Simulation summary

Formula & Space group & Theory & Result \\
\hline
RbPbPaO5 & C2/c & r²SCAN & unit cell volume (Z = 4) 610.2 Å³ \\
SmNbO4 & C2/c & r²SCAN & unit cell volume (24 atoms) 310.6 Å³ \\
Ni$_{3}$GaC & Pm-3m & r²SCAN & volume of the conventional unit cell (Z = 1) 52.54 Å³ \\
Zn$_{2}$GaMg & Pmma & r²SCAN & cell volume V (Z = 2) 131.1 Å³ \\
NaLiSnTeO$_{6}$ & R3 & HSE06 & volume of the unit cell (hexagonal axes) 379.0 Å³; number of formula units Z 3; volume per atom 12.63 Å³ \\
RhAsTe & Pmn2$_{1}$ & GGA-PBEsol & unit cell volume 120.8 Å³; number of formula units Z 2 \\
Ti & Fm-3m & MEAM (force field) & unit-cell volume (4 atoms) 70.60 Å³ \\
AmPd2Pt3 & P6/mmm & r²SCAN & unit cell volume (6 atoms) 109.4 Å³; volume per atom 18.23 Å³ \\
Cu$_{2}$InGaSe$_{4}$ & I-4 & GGA-PBEsol & unit cell volume 365.1 Å³; number of atoms in the cell 16; volume per atom 22.82 Å³ \\
KBa$_{3}$Bi$_{3}$SnO$_{12}$ & R-3m & r2SCAN+rVV10 & cell volume (hexagonal axes, 60 atoms) 921.6 Å³ \\
BaCaTi$_{2}$O$_{6}$ & Amm2 & TPSS & unit cell volume 246.3 Å³; number of atoms in the cell 20; volume per atom 12.31 Å³ \\
wurtzite GaSb & P63mc & GGA-PBEsol & volume of the unit cell (Z = 2) 114.2 Å³ \\
Sr$_{2}$PI & R-3m & PET-OMat-S (machine-learned potential) & unit cell volume (hexagonal axes, 12 atoms) 422.6 Å³ \\
PF$_{3}$ & Ama2 & HSE06+D3 & unit cell volume (16 atoms) 292.3 Å³; volume per atom 18.27 Å³ \\
YPd$_{2}$AgGa$_{2}$ & P-3m1 & r2SCAN-L & conventional cell volume 108.4 Å³; number of formula units Z 1 \\
fluorite-type SrCl$_{2}$ & Fm-3m & r2SCAN+D3(BJ) & volume of the conventional unit cell (12 atoms) 336.4 Å³ \\
AlN & Fm-3m & PET-OMAD-S+D3(BJ) (machine-learned potential) & unit-cell volume (8 atoms) 64.84 Å³ \\
TiPb$_{2}$NbO$_{6}$ & Pmm2 & r²SCAN & conventional cell volume (Z = 1) 128.8 Å³ \\
InGaBiI & P6$_{3}$mc & MACE-MPA-0 (machine-learned potential) & volume of the unit cell 308.1 Å³; number of atoms in the cell 8 \\
MgHg2O3 & Cmc21 & MACE-MPA-0 (machine-learned potential) & volume of the unit cell (Z = 4) 386.7 Å³ \\
Rh$_{2}$Ir & I4$_{1}$/amd & r²SCAN & unit cell volume (Z = 8) 332.9 Å³ \\
Ca$_{3}$AlGa$_{2}$Si$_{2}$NbO$_{14}$ & C2 & PET-MAD-S 1.6 (machine-learned potential) & unit-cell volume (46 atoms) 559.7 Å³; volume per atom 12.17 Å³ \\
In$_{3}$O$_{4}$ & C2/c & r²SCAN & unit cell volume (Z = 20) 1901 Å³ \\
GaP$_{3}$O$_{9}$ & Cc & r²SCAN & conventional cell volume (52 atoms) 624.5 Å³ \\
PtCu$_{4}$ & Immm & GGA-PBEsol & unit-cell volume 121.8 Å³; number of atoms in the cell 10 \\
PbThI$_{6}$ & R-3 & r2SCAN+rVV10 & unit cell volume (hexagonal axes, 24 atoms) 1061 Å³ \\
Mg$_{4}$NSbBr$_{2}$ & I-4m2 & GGA-PBEsol & cell volume 333.2 Å³; number of formula units Z 2 \\
Sc$_{2}$Nb$_{2}$Al$_{3}$ & P6/mmm & PET-MAD-S 1.6 (machine-learned potential) & cell volume V 127.5 Å³; number of formula units Z 1 \\
HfZrN$_{2}$ & P-6m2 & GGA-PBE & unit cell volume 47.63 Å³; number of formula units Z 1 \\
Pd$_{12}$ZrGe$_{2}$Si$_{3}$ & P-6 & r²SCAN & unit-cell volume 269.4 Å³; number of formula units Z 1 \\
ScZr2PdCu2Al3 & Amm2 & r²SCAN & cell volume V 304.5 Å³; number of formula units Z 2 \\
W$_{2}$SSe$_{3}$ & P-6m2 & GFN1-xTB (tight binding) & unit-cell volume (12 atoms) 220.0 Å³ \\